Calculated properties

DFT-r2SCAN run on KNOF2 (Pnma), (001) surface plane, O-terminated, with K beneath finished: surface energy = 0.2 J/m²